{"compound": "NiN₂Se₂", "space_group": "C2/m, #12", "system": "CB electrons", "method": "r²SCAN + SOC", "remark": "The undoped crystal's own electrons and holes change the coefficient by 10 μV/K or more up to 10²⁰ per cm³ at 300 K, up to 10²¹ at 600 K and up to 10²¹ at 900 K, and the second set's often at heavier doping and lower temperature too. Those values hang on the gap, and on giving electrons and holes the same relaxation time. r2SCAN usually makes a gap too narrow. HSE06 gives these bands a gap of 0.30 eV", "Seebeck coefficient at 300 K (doping 1e+18 per cm³) [μV/K]": -51, "Seebeck coefficient at 300 K (doping 1e+19 per cm³) [μV/K]": -74, "Seebeck coefficient at 300 K (doping 1e+20 per cm³) [μV/K]": -195, "Seebeck coefficient at 300 K (doping 1e+21 per cm³) [μV/K]": -117}